## amorphous Hf0.56Sc0.44O1.78
r2SCAN+rVV10 results
remark: a learned potential made the glass
harmonic heat capacity at 500 K: 0.419 J/(g K)
harmonic heat capacity at 600 K: 0.433 J/(g K)

## amorphous Si56Ti21Ca13B10 oxide
r2SCAN+rVV10 results
remark: a learned potential made the glass
harmonic heat capacity at 100 K: 0.276 J/(g K)
harmonic heat capacity at 150 K: 0.423 J/(g K)
harmonic heat capacity at 200 K: 0.544 J/(g K)
harmonic heat capacity at 250 K: 0.644 J/(g K)
harmonic heat capacity at room temperature: 0.725 J/(g K)
harmonic heat capacity at 400 K: 0.846 J/(g K)

## amorphous Si-N-H (17 at.% N and 16 at.% H, balance Si, ρ = 2.361 g/cm³)
r2SCAN+rVV10 results
remark: a learned potential made the glass
harmonic heat capacity at 500 K: 0.949 J/(g K)
harmonic heat capacity at 600 K: 0.996 J/(g K)

## amorphous As0.35Te0.6Se0.05
r2SCAN+rVV10 results
remark: a learned potential made the glass
harmonic heat capacity at 100 K: 0.184 J/(g K)
harmonic heat capacity at 150 K: 0.208 J/(g K)
harmonic heat capacity at 200 K: 0.218 J/(g K)
harmonic heat capacity at 250 K: 0.223 J/(g K)
harmonic heat capacity at room temperature: 0.226 J/(g K)
harmonic heat capacity at 400 K: 0.229 J/(g K)

## amorphous In90W10 oxide
r2SCAN+rVV10 results
remark: a learned potential made the glass
harmonic heat capacity at 500 K: 0.404 J/(g K)
harmonic heat capacity at 600 K: 0.416 J/(g K)

## Co0.82Fe0.05B0.13 glass
DFT (r2SCAN) results
remark: a learned potential made the glass
harmonic heat capacity at 500 K: 0.453 J/(g K)
harmonic heat capacity at 600 K: 0.460 J/(g K)

## amorphous Si85H8C7 at 2.114 g/cm³
r2SCAN+rVV10 results
remark: a learned potential made the glass
harmonic heat capacity at 100 K: 0.304 J/(g K)
harmonic heat capacity at 150 K: 0.479 J/(g K)
harmonic heat capacity at 200 K: 0.608 J/(g K)
harmonic heat capacity at 250 K: 0.698 J/(g K)
harmonic heat capacity at room temperature: 0.761 J/(g K)
harmonic heat capacity at 400 K: 0.840 J/(g K)

## amorphous In77Sn17Ga6 oxide
r2SCAN+rVV10 results
remark: a learned potential made the glass
harmonic heat capacity at 100 K: 0.164 J/(g K)
harmonic heat capacity at 150 K: 0.238 J/(g K)
harmonic heat capacity at 200 K: 0.295 J/(g K)
harmonic heat capacity at 250 K: 0.337 J/(g K)
harmonic heat capacity at room temperature: 0.366 J/(g K)
harmonic heat capacity at 400 K: 0.403 J/(g K)